DFT results

formula	space group	theory	electronic DOS at the Fermi energy [per eV per atom]
Zr2HfSb2	P4/mbm, tetragonal	r²SCAN	0.44
Ni4SrGeP2	P4/mmm, tetragonal	r²SCAN	0.66
AuPd3Ba6	P21/m, monoclinic	r²SCAN	0.64
BaPtAuBiSb	P21/m	r2SCAN+rVV10	0.33
Pd4IrMg5	P4/mmm, tetragonal	r²SCAN	0.27
Sc4C2TeSe	P-6m2, hexagonal	r²SCAN	0.19
LaMg4Rh	Pmma	r²SCAN	0.54
Cr3Sc2Ge4	P21/c, monoclinic	r²SCAN	0.50
PtRhLaGe2	P4/nmm, tetragonal	r²SCAN	0.39
Ga2RhNi	P4/mmm, tetragonal	r²SCAN	0.35
Mn3TlS5	P-1, triclinic	r²SCAN	0.12
Sn3CuTi5	P63/mcm, hexagonal	r²SCAN	0.64
GaZn2Ni9	P4/mmm, tetragonal	r²SCAN	0.65
Ga2Pd8Hf	C2/m, monoclinic	r²SCAN	0.43
Au2La3N	Cmcm, orthorhombic	r²SCAN	0.59
Ga5Pt2Sc5	C2/m, monoclinic	r²SCAN	0.48
Al2Au4Hf	R-3m, rhombohedral	r²SCAN	0.47
GaPtRhHf	I-4m2, tetragonal	r²SCAN	0.12
BaMgAg2	R3m	r²SCAN	0.53
Zn3PdY2	Pmm2, orthorhombic	r²SCAN	0.59
Ir6Ni5V	Immm, orthorhombic	r²SCAN	0.93
Sr3In3Al2	C2/m	r²SCAN	0.45
Y6PtP2Se3	C2/m	r²SCAN	0.47
Ba6Te3SCl2	C2/m, monoclinic	r2SCAN+rVV10	0.37
Mg5RhAu4	P4/mmm	r²SCAN	0.28
Sb2Se	P21/m, monoclinic	r2SCAN+rVV10	0.041
TiHf2C3	P-3m1, trigonal	r²SCAN	0.13
Cu4Sb	I4/m, tetragonal	r²SCAN	0.28
IrRhNb2	P4/mmm, tetragonal	r²SCAN	0.78
Ba2Zn4Al3Sn	P-4m2	r²SCAN	0.40
CuLa2	Cmcm, orthorhombic	r²SCAN	1.19
AlMg3Sc4	R-3m, rhombohedral	r²SCAN	0.90